When AlHBrI (P-3m1) is calculated with rev-vdW-DF2, the cell volume V is 160.9 Å³, the number of formula units Z is 2 and the volume per atom is 20.11 Å³.
When Ir2InYO7 (Imma) is calculated with DFT (PBEsol), the cell volume V is 507.6 Å³, the number of formula units Z is 4 and the volume per atom is 11.54 Å³.